First-principles data

With DFT-r2SCAN, we obtain for H as an interstitial at the interface of NiSi0.5Ge0.5(010) on Si0.5Ge0.5(001) (1.62×10¹⁴ per cm²) (remark: another sort of site lies lower; a nearly equal site gives another shift; an idealized interface; this method failed its lab check) an energy relative to the main interface site (as an interstitial, in the interior of Si0.5Ge0.5) of 1.22 eV, an energy relative to the main interface site (in place of Si, in the first atomic layer of NiSi0.5Ge0.5) of -0.25 eV, an energy relative to the main interface site (as an interstitial, in the interface) of 0.00 eV and an energy relative to the main interface site (as an interstitial, in the interior of NiSi0.5Ge0.5) of 0.47 eV.

With HSE06 + spin-orbit coupling, we obtain for CuGeSiP3 (Cm) a undoped conductivity over relaxation time (third, 300 K) of 0.00067 ×10¹⁸ per Ω m s, a undoped conductivity over relaxation time (third, 600 K) of 0.081 ×10¹⁸ per Ω m s and a undoped conductivity over relaxation time (third, 900 K) of 0.49 ×10¹⁸ per Ω m s.

Calculations on Zn4BeS3Te2 (R3m, #160) (-1% biaxial strain parallel to (10-10)) with DFT-HSE06 yield a volume of 22.0 Å³ per atom.

Calculations on Bi2NiTiO6 (R3) with r2SCAN+U yield a distance to the next valence band of its spin of 0.08 eV.

Calculations on the (101) face of Sn4AgPd (P4/mmm, #123) (film thickness 15.1 Å) with DFT-HSE06 yield a work function of 4.21 eV.

Calculations on GaNb (Cmmm, #65) with DFT (LDA) yield a formation energy of -0.29 eV per atom.

Calculations on Fe4LaSb12 (Im-3, #204) with AM05 yield a volume of 21.7 Å³ per atom.

With revPBE, we obtain for Fe7C3 (Pnma, #62) an isotropic shear modulus of 90.3 GPa, an isotropic Young's modulus of 239 GPa, an isotropic Poisson's ratio of 0.325, an elastic constant C11 of 343 GPa, an elastic constant C12 of 157 GPa and an elastic constant C13 of 156 GPa.

With r2SCAN+rVV10 shifted to the HSE06 gap, we obtain for AcLi2KSb2 (P-3m1, #164) a calculated onset above band gap of 0.56 eV, an onset of direct absorption at 10 per μm of 1.98 eV, a direct absorption at 589 nm of 29 per μm and an efficiency of an ideal solar cell 0.5 μm thick by direct absorption of 16.9 %.

With r2SCAN with HSE06 band edges, we obtain for O vacancy in Li5AlO4 (Pbca) (site 8c at 0.23 0.24 0.75) (remark: further charges may be stable) a transition level above valence band (+2/+1) of 2.53 eV, a transition level below conduction band (+2/+1) of 4.10 eV, a transition level above valence band (+1/0) of 3.68 eV and a transition level below conduction band (+1/0) of 2.95 eV.

Calculations on Sn2TeBr2 (R-3m, #166) with rev-vdW-DF2 yield a net magnetic moment of 0.00 μB per atom.

With r2SCAN+rVV10, we obtain for amorphous Zn0.76Ga0.24O1.12 (remark: a learned potential made the glass) a Cahill-Pohl minimum thermal conductivity at 300 K of 0.94 W/(m K), a Cahill-Pohl minimum thermal conductivity at high temperature of 1.1 W/(m K), a longitudinal speed of sound of 5.06 km/s and a transverse speed of sound of 2.53 km/s.

With r2SCAN+rVV10, we obtain for amorphous Ag20Ge19Si11S50 (remark: a learned potential made the glass) an electronic dielectric constant of 7.91 and a static dielectric constant of 15.4.

With r2SCAN with HSE06 band edges, we obtain for As on the S site in ZnP2S6 (C2/c, #15) (8f site at (0.15, 0.44, 0.58)) a zero phonon line (electron capture at charge 0) of 1.56 eV, a relaxation energy (electron capture at charge 0) of 0.42 eV, a mean phonon energy (electron capture at charge 0) of 43 meV and an emission peak if radiative (electron capture at charge 0) of 1.14 eV.

Calculations on SnGe3Si6 (Imm2) with PET-MAD-S 1.6 (machine-learned potential) yield a lowest optical phonon at the zone centre (negative if imaginary) of 59.06 cm⁻¹.

With DFT-PBEsol, we obtain for Na3La2AcTe6 (C2/m) a hole mass (harmonic mean over directions) of 0.824 m_e, a shear modulus (Hill average) of 15.66 GPa, a Young's modulus (Hill average) of 39.61 GPa, a highest zone-centre vibration of the computed cell of 149.9 cm⁻¹, an energy of mixing from NaAcTe2 and NaLaTe2 in the R-3m structure of 1.759 meV/atom and a Poisson's ratio (Hill average) of 0.265.